Na2ZnO2 (I4/mmm) | PET-OMat-S (machine-learned potential) | cell volume V: 149.3 Å³ | number of formula units Z: 2 | volume per atom: 14.93 Å³
Co₁₉Ir₅ (P-6m2) | r²SCAN | unit cell volume (Z = 1): 278.6 Å³
Cs₂SnI₃Cl₃ (Fmm2) | PET-OMat-S (machine-learned potential) | cell volume (36 atoms): 1539 Å³
GeIrO₄ (I4₁md) | r²SCAN | cell volume V: 241.0 Å³ | number of formula units Z: 4
fcc Cd | PBEsol | unit-cell volume: 82.93 Å³ | number of atoms in the cell: 4
Li₆SiS₄I₂ (Cc) | r²SCAN | unit cell volume: 1158 Å³ | number of atoms in the cell: 52
LaZr₃N₅ (C2/m) | r²SCAN | unit cell volume (Z = 4): 489.6 Å³
NbVN2 (P-6) | PET-OMAD-S (machine-learned potential) | unit cell volume: 114.8 Å³ | number of atoms in the cell: 12 | volume per atom: 9.565 Å³
AgSiSb (R3m) | PET-OMat-S (machine-learned potential) | conventional cell volume (hexagonal axes, 9 atoms): 265.4 Å³ | volume per atom: 29.49 Å³
Cs3Al2H9 (P63/mmc) | r2SCANh | unit-cell volume: 502.6 Å³ | number of formula units Z: 2 | volume per atom: 17.95 Å³
KLiHgS₂ (P3m1) | r2SCAN+rVV10 | unit-cell volume: 115.2 Å³ | number of atoms in the cell: 5
CsBaCo2O6 (P4/nmm) | r²SCAN | volume of the unit cell (20 atoms): 260.0 Å³